Computed values

r²SCAN run on ZrMn2BC [Cmcm] finished: interband imaginary permittivity ε″ at 0.5 eV = 71, interband imaginary permittivity ε″ at 0.75 eV = 54, interband imaginary permittivity ε″ at 1 eV = 36, interband imaginary permittivity ε″ at 1.25 eV = 33, interband imaginary permittivity ε″ at 1.5 eV = 29, interband imaginary permittivity ε″ at 2 eV = 25
r²SCAN run on intermetallic BaIr6Ga12 [No. 166] finished: interband imaginary permittivity ε″ at 3 eV = 13, interband imaginary permittivity ε″ at 5 eV = 11
r²SCAN run on Y2Co3Ru [P63/mmc] finished: interband imaginary permittivity ε″ at 0.5 eV = 70, interband imaginary permittivity ε″ at 0.75 eV = 61, interband imaginary permittivity ε″ at 1 eV = 40, interband imaginary permittivity ε″ at 1.25 eV = 31, interband imaginary permittivity ε″ at 1.5 eV = 33, interband imaginary permittivity ε″ at 2 eV = 26
r²SCAN run on intermetallic ScCoNiGa [No. 216] finished: interband imaginary permittivity ε″ at 0.5 eV = 17, interband imaginary permittivity ε″ at 0.75 eV = 29, interband imaginary permittivity ε″ at 1 eV = 29, interband imaginary permittivity ε″ at 1.25 eV = 33, interband imaginary permittivity ε″ at 1.5 eV = 23, interband imaginary permittivity ε″ at 2 eV = 18
r²SCAN run on ZrRu2RhB [P4/mmm] finished: interband imaginary permittivity ε″ at 0.5 eV = 23, interband imaginary permittivity ε″ at 0.75 eV = 25, interband imaginary permittivity ε″ at 1 eV = 18, interband imaginary permittivity ε″ at 1.25 eV = 14, interband imaginary permittivity ε″ at 1.5 eV = 16, interband imaginary permittivity ε″ at 2 eV = 17
r²SCAN run on intermetallic Y2Au4Ga5 [No. 69] finished: interband imaginary permittivity ε″ at 3 eV = 13, interband imaginary permittivity ε″ at 5 eV = 5.8
r²SCAN run on SrYPt2 [Pmn21] finished: interband imaginary permittivity ε″ at 3 eV = 15, interband imaginary permittivity ε″ at 5 eV = 6.2
r²SCAN run on intermetallic UMn4Al8 [No. 139] finished: interband imaginary permittivity ε″ at 0.5 eV = 70, interband imaginary permittivity ε″ at 0.75 eV = 54, interband imaginary permittivity ε″ at 1 eV = 40, interband imaginary permittivity ε″ at 1.25 eV = 29, interband imaginary permittivity ε″ at 1.5 eV = 22, interband imaginary permittivity ε″ at 2 eV = 18
r²SCAN run on manganese iron antimonide (MnFeSb) [No. 216] finished: interband imaginary permittivity ε″ at 3 eV = 11, interband imaginary permittivity ε″ at 5 eV = 13
r²SCAN run on barium nickel germanide (BaNiGe) [No. 62] finished: interband imaginary permittivity ε″ at 3 eV = 8.0, interband imaginary permittivity ε″ at 5 eV = 5.9
r²SCAN run on intermetallic Ag3Au4Sn [No. 139] finished: interband imaginary permittivity ε″ at 0.5 eV = 61, interband imaginary permittivity ε″ at 0.75 eV = 62, interband imaginary permittivity ε″ at 1 eV = 38, interband imaginary permittivity ε″ at 1.25 eV = 21, interband imaginary permittivity ε″ at 1.5 eV = 17, interband imaginary permittivity ε″ at 2 eV = 12
r²SCAN run on Ti4In2BN [P-3m1] finished: interband imaginary permittivity ε″ at 0.5 eV = 34, interband imaginary permittivity ε″ at 0.75 eV = 33, interband imaginary permittivity ε″ at 1 eV = 32, interband imaginary permittivity ε″ at 1.25 eV = 31, interband imaginary permittivity ε″ at 1.5 eV = 26, interband imaginary permittivity ε″ at 2 eV = 19
r2SCAN+rVV10 run on In3SbSe2 [No. 139] finished: interband imaginary permittivity ε″ at 0.5 eV = 13, interband imaginary permittivity ε″ at 0.75 eV = 14, interband imaginary permittivity ε″ at 1 eV = 16, interband imaginary permittivity ε″ at 1.25 eV = 14, interband imaginary permittivity ε″ at 1.5 eV = 10, interband imaginary permittivity ε″ at 2 eV = 12
r²SCAN run on intermetallic CaY2Ag2 [No. 127] finished: interband imaginary permittivity ε″ at 3 eV = 4.3, interband imaginary permittivity ε″ at 5 eV = 4.2
r²SCAN run on strontium magnesium silver germanide (SrMgAg2Ge) [No. 44] finished: interband imaginary permittivity ε″ at 3 eV = 9.6, interband imaginary permittivity ε″ at 5 eV = 4.7
r²SCAN run on Sr2Ag4Zn3Sn [P-4m2] finished: interband imaginary permittivity ε″ at 3 eV = 3.4, interband imaginary permittivity ε″ at 5 eV = 4.0